Calculated properties

| crystal | theory | remark | result |
|---|---|---|---|
| ZnS (10-10) (P63mc) [4H polytype]/RbHoSe2 (0001) (R-3m) | r²SCAN+rVV10 with HSE06 band edges | 4f levels left out | valence-band offset (ZnS minus RbHoSe2) -3.34 eV; conduction-band offset (ZnS minus RbHoSe2) -2.46 eV |
| ZrO2 (100) (P42/nmc)/CoF2 (100) (P42/mnm) | r²SCAN+rVV10 with HSE06 band edges | - | valence-band offset (ZrO2 minus CoF2) -0.23 eV; conduction-band offset (ZrO2 minus CoF2) 0.49 eV |
| CuAlTe2 (001) (I-42d)/CdSnP2 (100) (I-42d), lattice match 2 | hybrid DFT (HSE06) | not checked against measurements | valence-band offset (CuAlTe2 minus CdSnP2) 0.78 eV; conduction-band offset (CuAlTe2 minus CdSnP2) 1.68 eV |
| Cmcm TlI(001) on F-43m AlP(110) | r²SCAN+rVV10 with HSE06 band edges | - | valence-band offset (TlI minus AlP) -0.28 eV |
| ZnSnSb2 (100) (I-42d)/CdSnAs2 (100) (I-42d), lattice match 3 | hybrid DFT (HSE06) | not checked against measurements | valence-band offset (ZnSnSb2 minus CdSnAs2) 0.58 eV; conduction-band offset (ZnSnSb2 minus CdSnAs2) 0.75 eV |
| LaNbO4 (22-1) (C2/c)/TlF3 (101) (Pnma) | r²SCAN+rVV10 with HSE06 band edges | - | valence-band offset (LaNbO4 minus TlF3) 2.65 eV; conduction-band offset (LaNbO4 minus TlF3) 4.67 eV |
| Fd-3m ZnCr2O4(100) on C2/m Ga2O3(100) | r²SCAN+rVV10 with HSE06 band edges | - | valence-band offset (ZnCr2O4 minus Ga2O3) -0.248 eV; conduction-band offset (ZnCr2O4 minus Ga2O3) -0.159 eV |
| AgGaTe2 (101) (I-42d)/MoTe2 (0001) (P63/mmc) | r²SCAN+rVV10 with HSE06 band edges | - | valence-band offset (AgGaTe2 minus MoTe2) 0.112 eV; conduction-band offset (AgGaTe2 minus MoTe2) -0.0377 eV |
| CuBS2 (103) (I-42d)/CaCO3 (0001) (R-3c) | r²SCAN+rVV10 with HSE06 band edges | - | valence-band offset (CuBS2 minus CaCO3) 2.38 eV; conduction-band offset (CuBS2 minus CaCO3) -2.01 eV |
| CdTe (100) (F-43m)/ZrO2 (11-1) (P21/c) | r²SCAN+rVV10 with HSE06 band edges | - | valence-band offset (CdTe minus ZrO2) 3.17 eV; conduction-band offset (CdTe minus ZrO2) -0.738 eV |
| InP (100) (F-43m)/YCuO2 (11-20) (P63/mmc) | r²SCAN+rVV10 with HSE06 band edges | - | valence-band offset (InP minus YCuO2) 1.20 eV; conduction-band offset (InP minus YCuO2) -1.35 eV |
| RbAlF4 (001) (P4/mbm)/BeS (110) (F-43m) | r²SCAN+rVV10 with HSE06 band edges | - | valence-band offset (RbAlF4 minus BeS) -0.53 eV; conduction-band offset (RbAlF4 minus BeS) 5.05 eV |
| Cu2CdGeSe4 (001) (I-42m)/HfO2 (001) (P42/nmc) | r²SCAN+rVV10 with HSE06 band edges | - | valence-band offset (Cu2CdGeSe4 minus HfO2) 4.32 eV; conduction-band offset (Cu2CdGeSe4 minus HfO2) -1.15 eV |
| CuAlO2 (10-10) (P63/mmc)/Si3Ge (110) (P-4m2) [diamond structure (100)] | r²SCAN+rVV10 with HSE06 band edges | - | valence-band offset (CuAlO2 minus Si3Ge) -1.54 eV; conduction-band offset (CuAlO2 minus Si3Ge) 1.14 eV |
| AlP (110) (F-43m)/AlGaAs2 (100) (P-4m2) [zincblende (110)] | r²SCAN+rVV10 with HSE06 band edges | not checked against measurements | valence-band offset (AlP minus AlGaAs2) -1.01 eV; conduction-band offset (AlP minus AlGaAs2) -0.50 eV |
| Gd3BiO3 (20-1) (C2/m)/InSe (0001) (R3m) | r²SCAN+rVV10 with HSE06 band edges | 4f levels left out | valence-band offset (Gd3BiO3 minus InSe) 1.12 eV; conduction-band offset (Gd3BiO3 minus InSe) 0.62 eV |